quartz (SiO2) (P3_221, #154); r2SCAN meta-GGA; unit-cell volume (9 atoms) 113.6 Å³
Sm2NiCoO6 (P2_1/c, #14); r2SCAN+U; unit-cell volume (Z = 2) 220.4 Å³; volume per atom 11.02 Å³
BiAs3Se2Te4 (Imm2); revPBE; unit-cell volume 592.4 Å³; number of atoms in the cell 20; volume per atom 29.62 Å³
HfTiO4 (P21); SevenNet-l3i5+D3(BJ) (machine-learned potential); unit-cell volume 122.4 Å³; number of atoms in the cell 12
Fe3Pd4Cu (P4/mmm, #123); r2SCAN meta-GGA; unit-cell volume 109.0 Å³; number of formula units Z 1
La4Ni6Au2SiGe7 (I-42m); r2SCAN meta-GGA; unit-cell volume 712.0 Å³; number of formula units Z 2
Rh5Pd (P-3m1, #164); GGA-PBEsol; unit-cell volume 81.95 Å³; number of atoms in the cell 6
Fe2Co3Ag3 (P4mm); EAM (force field); unit-cell volume (8 atoms) 109.7 Å³; volume per atom 13.72 Å³
CaAg4P2 (R-3m); r2SCAN meta-GGA; unit-cell volume (hexagonal axes) 395.5 Å³; number of atoms in the cell 21
Cs3KTe2 (P-4m2, #115); r2SCAN+rVV10; unit-cell volume 330.1 Å³; number of formula units Z 1
Ag3Cu3Pt (Cmcm, #63); GGA-PBEsol; unit-cell volume (Z = 4) 396.5 Å³
BaHgO2 (R-3m, #166); r2SCAN meta-GGA; unit-cell volume (hexagonal axes) 287.0 Å³; number of atoms in the cell 12
PbSnSSe (R3m); PET-MAD-S 1.6 (machine-learned potential); unit-cell volume (hexagonal axes, 12 atoms) 325.3 Å³; volume per atom 27.11 Å³
KNa3Ag8S6 (Cm); PET-OMAD-S (machine-learned potential); unit-cell volume (36 atoms) 728.8 Å³
CaLaCu (P2_1/m, #11); r2SCAN meta-GGA; unit-cell volume 189.9 Å³; number of atoms in the cell 6; volume per atom 31.65 Å³
Ba2SrHf3O9 (Cmmm, #65); SevenNet-l3i5 (machine-learned potential); unit-cell volume 438.8 Å³; number of formula units Z 2
HfO2 (Pca21); PET-OMat-S+D3(BJ) (machine-learned potential); unit-cell volume (Z = 4) 132.8 Å³
K3BaPt8 (R3m); r2SCAN meta-GGA; unit-cell volume (hexagonal axes, Z = 3) 715.3 Å³
Sc3CSe (P2_1/m, #11); r2SCAN meta-GGA; unit-cell volume (Z = 2) 182.9 Å³
ZrIrAuAl (F-43m); r2SCAN meta-GGA; unit-cell volume 271.9 Å³; number of formula units Z 4
ScBiO4 (C2/c, #15); PET-OMat-S (machine-learned potential); unit-cell volume (Z = 4) 299.7 Å³
Ca6SO2I6 (P-31m, #162); HSE06+D3(BJ); unit-cell volume 407.2 Å³; number of formula units Z 1
Pb2Zn3S4Se (R3m); PET-OMAD-S (machine-learned potential); unit-cell volume (hexagonal axes, Z = 3) 739.1 Å³; volume per atom 24.64 Å³
RbAgC2 (P4/mmm, #123); r2SCAN+SOC; unit-cell volume (Z = 1) 107.0 Å³